Task: estimate the r2SCAN result for orthorhombic Ti2TaSn (No. 63).
Answer: unscreened Drude plasma frequency ħω_p 3.05 eV, minimum unscreened plasma energy over polarizations 2.79 eV, lowest bulk plasmon energy 18.35 eV, αs (opaque sample) 45 %, visible light transmission (VLT) through a 10 nm film 24 % and hyperbolic spectral bandwidth Δ(ħω) 0.00 eV

Task: estimate the r2SCAN result for Hf3Pt2Si3 (Cmcm).
Answer: unscreened Drude plasma frequency ħω_p 3.41 eV, minimum unscreened plasma energy over polarizations 2.91 eV, lowest bulk plasmon energy 19.47 eV, αs (opaque sample) 49 %, visible light transmission (VLT) through a 10 nm film 25 % and hyperbolic spectral bandwidth Δ(ħω) 0.00 eV

Q: What does r2SCAN give for Ti3Co2Ir (P4/mmm)?
A: The unscreened Drude plasma frequency ħω_p is 3.35 eV, the minimum unscreened plasma energy over polarizations is 2.30 eV, the lowest bulk plasmon energy is 14.84 eV, the αs (opaque sample) is 47 %, the visible light transmission (VLT) through a 10 nm film is 19 % and the hyperbolic spectral bandwidth Δ(ħω) is 0.00 eV.

Task: estimate the r2SCAN result for tetragonal Hf2In3 (No. 83).
Answer: unscreened Drude plasma frequency ħω_p 3.69 eV, minimum unscreened plasma energy over polarizations 2.97 eV, lowest bulk plasmon energy 13.40 eV, αs (opaque sample) 44 %, visible light transmission (VLT) through a 10 nm film 20 % and hyperbolic spectral bandwidth Δ(ħω) 0.00 eV

Q: What does r2SCAN give for La5AuGa4Al15 (I4mm)?
A: The unscreened Drude plasma frequency ħω_p is 3.06 eV, the minimum unscreened plasma energy over polarizations is 2.75 eV, the lowest bulk plasmon energy is 13.54 eV, the localized surface plasmon resonance quality factor −ε1/ε2 at 633 nm is 0.20, the αs (opaque sample) is 37 % and the visible light transmission (VLT) through a 10 nm film is 19 %.

Q: What does r2SCAN give for AgIn2GaSn (P4/nmm)?
A: The unscreened Drude plasma frequency ħω_p is 7.21 eV, the minimum unscreened plasma energy over polarizations is 5.37 eV, the lowest bulk plasmon energy is 11.61 eV, the localized surface plasmon resonance quality factor −ε1/ε2 at 633 nm is 1.9, the αs (opaque sample) is 14 % and the visible light transmission (VLT) through a 10 nm film is 14 %.

Task: estimate the r2SCAN result for tetragonal Ca2Ag3AlGe4 (No. 115).
Answer: unscreened Drude plasma frequency ħω_p 4.65 eV, minimum unscreened plasma energy over polarizations 1.51 eV, lowest bulk plasmon energy 13.74 eV, αs (opaque sample) 43 %, visible light transmission (VLT) through a 10 nm film 28 % and hyperbolic spectral bandwidth Δ(ħω) 0.76 eV

Q: What does r2SCAN give for Ba2Ag2Zn (C2/m)?
A: The unscreened Drude plasma frequency ħω_p is 2.66 eV, the minimum unscreened plasma energy over polarizations is 2.08 eV, the lowest bulk plasmon energy is 7.57 eV, the localized surface plasmon resonance quality factor −ε1/ε2 at 633 nm is 0.90, the αs (opaque sample) is 35 % and the visible light transmission (VLT) through a 10 nm film is 44 %.

Q: What does r2SCAN give for hexagonal Hf3Ni2CuAl3 (No. 189)?
A: The unscreened Drude plasma frequency ħω_p is 3.12 eV, the minimum unscreened plasma energy over polarizations is 1.48 eV, the lowest bulk plasmon energy is 16.55 eV, the αs (opaque sample) is 41 %, the visible light transmission (VLT) through a 10 nm film is 16 % and the hyperbolic spectral bandwidth Δ(ħω) is 0.26 eV.

Q: What does r2SCAN+rVV10 give for rhombohedral Sn8Sb3 (No. 166)?
A: The unscreened Drude plasma frequency ħω_p is 7.43 eV, the minimum unscreened plasma energy over polarizations is 7.31 eV, the lowest bulk plasmon energy is 14.30 eV, the localized surface plasmon resonance quality factor −ε1/ε2 at 633 nm is 2.3, the αs (opaque sample) is 12 % and the visible light transmission (VLT) through a 10 nm film is 17 %.

Task: estimate the r2SCAN result for TmNiSi2 (Cmcm).
Answer: unscreened Drude plasma frequency ħω_p 4.90 eV, minimum unscreened plasma energy over polarizations 3.96 eV, lowest bulk plasmon energy 17.53 eV, αs (opaque sample) 46 %, visible light transmission (VLT) through a 10 nm film 26 % and hyperbolic spectral bandwidth Δ(ħω) 0.00 eV

Q: What does r2SCAN give for Sr2Rh (Pnma)?
A: The unscreened Drude plasma frequency ħω_p is 2.70 eV, the minimum unscreened plasma energy over polarizations is 2.36 eV, the lowest bulk plasmon energy is 6.48 eV, the localized surface plasmon resonance quality factor −ε1/ε2 at 633 nm is 0.02, the αs (opaque sample) is 49 % and the visible light transmission (VLT) through a 10 nm film is 33 %.

Q: What does r2SCAN give for La2Pt4CuP3 (P-4m2)?
A: The unscreened Drude plasma frequency ħω_p is 3.56 eV, the minimum unscreened plasma energy over polarizations is 2.03 eV, the lowest bulk plasmon energy is 13.96 eV, the αs (opaque sample) is 51 %, the visible light transmission (VLT) through a 10 nm film is 29 % and the hyperbolic spectral bandwidth Δ(ħω) is 0.00 eV.

Q: What does r2SCAN give for orthorhombic ZrNi2 (No. 63)?
A: The unscreened Drude plasma frequency ħω_p is 3.78 eV, the minimum unscreened plasma energy over polarizations is 2.97 eV, the lowest bulk plasmon energy is 15.89 eV, the localized surface plasmon resonance quality factor −ε1/ε2 at 633 nm is 0.17, the αs (opaque sample) is 36 % and the visible light transmission (VLT) through a 10 nm film is 19 %.

Task: estimate the r2SCAN+rVV10 result for orthorhombic LaZrSe3 (No. 63).
Answer: unscreened Drude plasma frequency ħω_p 2.58 eV, minimum unscreened plasma energy over polarizations 1.14 eV, lowest bulk plasmon energy 16.96 eV, αs (opaque sample) 68 %, visible light transmission (VLT) through a 10 nm film 67 % and hyperbolic spectral bandwidth Δ(ħω) 0.68 eV

Q: What does r2SCAN give for tetragonal IrPt4Zn5 (No. 123)?
A: The unscreened Drude plasma frequency ħω_p is 6.65 eV, the minimum unscreened plasma energy over polarizations is 6.59 eV, the lowest bulk plasmon energy is 16.88 eV, the localized surface plasmon resonance quality factor −ε1/ε2 at 633 nm is 0.53, the αs (opaque sample) is 33 % and the visible light transmission (VLT) through a 10 nm film is 32 %.

Q: What does r2SCAN give for tetragonal Sr2CaMg3Sn4 (No. 115)?
A: The unscreened Drude plasma frequency ħω_p is 3.65 eV, the minimum unscreened plasma energy over polarizations is 0.51 eV, the lowest bulk plasmon energy is 11.42 eV, the αs (opaque sample) is 48 %, the visible light transmission (VLT) through a 10 nm film is 22 % and the hyperbolic spectral bandwidth Δ(ħω) is 0.84 eV.

Q: What does r2SCAN+rVV10 give for tetragonal UCdBi2 (No. 123)?
A: The unscreened Drude plasma frequency ħω_p is 4.10 eV, the lowest bulk plasmon energy is 13.99 eV, the localized surface plasmon resonance quality factor −ε1/ε2 at 633 nm is 0.32, the αs (opaque sample) is 36 %, the visible light transmission (VLT) through a 10 nm film is 28 % and the interband ε2 averaged over 800–2500 nm is 56.

Q: What does r2SCAN give for hexagonal LaPtCu4 (No. 187)?
A: The unscreened Drude plasma frequency ħω_p is 4.26 eV, the minimum unscreened plasma energy over polarizations is 3.41 eV, the lowest bulk plasmon energy is 11.20 eV, the localized surface plasmon resonance quality factor −ε1/ε2 at 633 nm is 0.39, the αs (opaque sample) is 35 % and the visible light transmission (VLT) through a 10 nm film is 33 %.

Q: What does r2SCAN give for Ti4WCo5 (P4/mmm)?
A: The unscreened Drude plasma frequency ħω_p is 3.67 eV, the minimum unscreened plasma energy over polarizations is 2.77 eV, the lowest bulk plasmon energy is 16.38 eV, the αs (opaque sample) is 48 %, the visible light transmission (VLT) through a 10 nm film is 20 % and the hyperbolic spectral bandwidth Δ(ħω) is 0.00 eV.

Q: What does r2SCAN give for ZrTiCu2Sn4 (P4mm)?
A: The unscreened Drude plasma frequency ħω_p is 3.84 eV, the minimum unscreened plasma energy over polarizations is 3.12 eV, the lowest bulk plasmon energy is 15.08 eV, the αs (opaque sample) is 43 %, the visible light transmission (VLT) through a 10 nm film is 18 % and the hyperbolic spectral bandwidth Δ(ħω) is 0.00 eV.

Task: estimate the r2SCAN result for orthorhombic Nb3AuGa2 (No. 65).
Answer: unscreened Drude plasma frequency ħω_p 4.88 eV, minimum unscreened plasma energy over polarizations 3.44 eV, lowest bulk plasmon energy 17.24 eV, αs (opaque sample) 42 %, visible light transmission (VLT) through a 10 nm film 24 % and hyperbolic spectral bandwidth Δ(ħω) 0.00 eV

Task: estimate the r2SCAN result for trigonal TiW2 (No. 164).
Answer: unscreened Drude plasma frequency ħω_p 5.46 eV, minimum unscreened plasma energy over polarizations 5.25 eV, lowest bulk plasmon energy 15.49 eV, localized surface plasmon resonance quality factor −ε1/ε2 at 633 nm 0.01, αs (opaque sample) 39 % and visible light transmission (VLT) through a 10 nm film 21 %

Task: estimate the r2SCAN result for zeta-Fe2N-type W2C.
Answer: unscreened Drude plasma frequency ħω_p 5.01 eV, minimum unscreened plasma energy over polarizations 4.34 eV, localized surface plasmon resonance quality factor −ε1/ε2 at 633 nm 0.18, αs (opaque sample) 37 %, visible light transmission (VLT) through a 10 nm film 25 % and hyperbolic spectral bandwidth Δ(ħω) 0.00 eV

Task: estimate the r2SCAN result for tetragonal Ag3Au12Sn (No. 123).
Answer: unscreened Drude plasma frequency ħω_p 6.71 eV, minimum unscreened plasma energy over polarizations 6.44 eV, localized surface plasmon resonance quality factor −ε1/ε2 at 633 nm 2.3, αs (opaque sample) 21 %, visible light transmission (VLT) through a 10 nm film 44 % and hyperbolic spectral bandwidth Δ(ħω) 0.00 eV

Q: What does r2SCAN give for tetragonal Pd9PtSb2 (No. 123)?
A: The unscreened Drude plasma frequency ħω_p is 2.96 eV, the minimum unscreened plasma energy over polarizations is 2.87 eV, the localized surface plasmon resonance quality factor −ε1/ε2 at 633 nm is 0.29, the αs (opaque sample) is 33 %, the visible light transmission (VLT) through a 10 nm film is 18 % and the hyperbolic spectral bandwidth Δ(ħω) is 0.00 eV.

Task: estimate the r2SCAN result for orthorhombic MgPd6Cu5 (No. 65).
Answer: unscreened Drude plasma frequency ħω_p 5.43 eV, localized surface plasmon resonance quality factor −ε1/ε2 at 633 nm 0.43, αs (opaque sample) 37 %, visible light transmission (VLT) through a 10 nm film 25 %, hyperbolic spectral bandwidth Δ(ħω) 0.00 eV and interband ε2 averaged over 800–2500 nm 24

Q: What does r2SCAN+rVV10 give for monoclinic Ba3Pd2As4 (No. 12)?
A: The unscreened Drude plasma frequency ħω_p is 2.41 eV, the minimum unscreened plasma energy over polarizations is 1.24 eV, the lowest bulk plasmon energy is 11.90 eV, the αs (opaque sample) is 60 %, the visible light transmission (VLT) through a 10 nm film is 34 % and the hyperbolic spectral bandwidth Δ(ħω) is 0.09 eV.

Task: estimate the r2SCAN result for tetragonal Ca2Ir4ZnGa3 (No. 115).
Answer: unscreened Drude plasma frequency ħω_p 3.49 eV, minimum unscreened plasma energy over polarizations 2.43 eV, lowest bulk plasmon energy 14.08 eV, localized surface plasmon resonance quality factor −ε1/ε2 at 633 nm 0.17, αs (opaque sample) 40 % and visible light transmission (VLT) through a 10 nm film 22 %

Task: estimate the r2SCAN result for hexagonal HfTiSnC (No. 187).
Answer: unscreened Drude plasma frequency ħω_p 4.82 eV, minimum unscreened plasma energy over polarizations 3.31 eV, lowest bulk plasmon energy 16.77 eV, αs (opaque sample) 47 %, visible light transmission (VLT) through a 10 nm film 26 % and hyperbolic spectral bandwidth Δ(ħω) 0.00 eV

Q: What does r2SCAN give for tetragonal Co5Si (No. 123)?
A: The unscreened Drude plasma frequency ħω_p is 5.61 eV, the minimum unscreened plasma energy over polarizations is 5.17 eV, the lowest bulk plasmon energy is 18.52 eV, the localized surface plasmon resonance quality factor −ε1/ε2 at 633 nm is 0.20, the αs (opaque sample) is 36 % and the visible light transmission (VLT) through a 10 nm film is 22 %.

Task: estimate the r2SCAN result for tetragonal CaIrGa3 (No. 107).
Answer: unscreened Drude plasma frequency ħω_p 5.66 eV, minimum unscreened plasma energy over polarizations 5.14 eV, lowest bulk plasmon energy 14.20 eV, localized surface plasmon resonance quality factor −ε1/ε2 at 633 nm 0.87, αs (opaque sample) 32 % and visible light transmission (VLT) through a 10 nm film 29 %